Calculated properties

orthorhombic YRhGe [Pnma] | r2SCAN meta-GGA | unit cell volume: 224.6 Å³ | number of atoms in the cell: 12
GdS2 [P21/c] | PET-OMat-S+D3(BJ) (machine-learned potential) | unit cell volume (12 atoms): 238.3 Å³ | volume per atom: 19.86 Å³
CaMgCuO3 [Imm2] | MACE-MPA-0 (machine-learned potential) | unit cell volume: 139.5 Å³ | number of atoms in the cell: 12
cubic Pt7Pd [Fm-3m] | WC | unit cell volume (32 atoms): 481.4 Å³